Computed values

MACE-MPA-0 (machine-learned potential) gives tetragonal RhMo4V5 (P4/mmm) a unit-cell volume (Z = 1) of 144.4 Å³.
PBEsol gives tetragonal PdSrN (P4_2/mmc) a unit-cell volume (6 atoms) of 109.4 Å³.
OFR2 gives tetragonal Nb2TaTiN4 (P4mm) a unit-cell volume (8 atoms) of 82.85 Å³ and a volume per atom of 10.36 Å³.
r2SCAN predicts that hexagonal Ni4CaB (P6/mmm) has a unit-cell volume (Z = 2) of 146.4 Å³ and a volume per atom of 12.20 Å³.
PET-MAD-S 1.6 (machine-learned potential) gives orthorhombic Na3AsS4 (sodium thioarsenate) (Pmn2_1) a unit-cell volume of 431.7 Å³, a number of atoms in the cell of 16 and a volume per atom of 26.98 Å³.
rVV10 predicts that monoclinic sodium antimony disulfide has a unit-cell volume of 387.8 Å³ and a number of atoms in the cell of 16.
r2SCAN predicts that monoclinic Au4Cu3MnCs (Cm) has a unit-cell volume (Z = 2) of 374.8 Å³ and a volume per atom of 20.82 Å³.
PET-OMat-S (machine-learned potential) gives orthorhombic Al2Ga6PNAs6 (Amm2) a unit-cell volume (Z = 2) of 682.2 Å³.
r2SCAN predicts that TiAl3-type InPd3 has a unit-cell volume of 127.9 Å³ and a number of atoms in the cell of 8.
r2SCAN+D4 gives hexagonal Ca3Sb2P (P6_3) a unit-cell volume (12 atoms) of 354.4 Å³.
PBE+U predicts that monoclinic CoCsF3 (C2) has a unit-cell volume of 523.5 Å³ and a number of formula units Z of 6.
r2SCAN+D3(BJ) gives tetragonal B2NP (P-4m2) a unit-cell volume (Z = 2) of 68.21 Å³.
MACE-MPA-0+D3(BJ) (machine-learned potential) gives SnGeSi4O12 (C2) a unit-cell volume (36 atoms) of 487.5 Å³ and a volume per atom of 13.54 Å³.
PET-MAD-S 1.6 (machine-learned potential) gives ScAl2BN4 (P3m1) a unit-cell volume (Z = 1) of 82.91 Å³.
PET-OMat-S (machine-learned potential) gives GaAlBAs3 (P3m1) a unit-cell volume (6 atoms) of 122.3 Å³.
PBEsol gives tetragonal ZnAu2Sc2Ag3 (P-4m2) a unit-cell volume (Z = 1) of 137.8 Å³ and a volume per atom of 17.22 Å³.